## Te2Se (C2)
PET-OMat-S+D3(BJ) (machine-learned potential) results
cell volume (6 atoms): 175.1 Å³

## W4Ni (I4/m, No. 87)
PBEsol results
cell volume: 148.2 Å³
number of atoms in the cell: 10

## CeIrGaH (P4/nmm)
r²SCAN results
cell volume (Z = 2): 130.2 Å³

## KNaPbCl6 (P-31c, No. 163)
r²SCAN+rVV10 results
cell volume: 535.5 Å³
number of formula units Z: 2

## TiWN (P31m, No. 157)
r²SCAN+rVV10 results
cell volume (Z = 3): 107.7 Å³

## La3Ag2NiGa2Sn (Ima2)
r²SCAN+rVV10 results
cell volume (Z = 4): 822.2 Å³

## KVF2Cl2 (P4/mmm, No. 123)
PET-OMat-S (machine-learned potential) results
cell volume: 129.6 Å³
number of atoms in the cell: 6
volume per atom: 21.60 Å³

## double perovskite Ba2ZnMoO6
r²SCAN results
cell volume: 533.6 Å³
number of formula units Z: 4
volume per atom: 13.34 Å³

## Ni2PdGe (P4/mmm, No. 123)
HSE06 results
cell volume (Z = 1): 49.15 Å³

## ZrCoHg (P-62m, No. 189)
MACE-MPA-0 (machine-learned potential) results
cell volume: 158.3 Å³
number of atoms in the cell: 9
volume per atom: 17.59 Å³

## CuMgF6 (R-3, No. 148)
r²SCAN results
cell volume (hexagonal axes, 24 atoms): 271.0 Å³
volume per atom: 11.29 Å³

## Cd3MgS4 (R3m, No. 160)
HSE06 results
cell volume (hexagonal axes): 595.4 Å³
number of formula units Z: 3
volume per atom: 24.81 Å³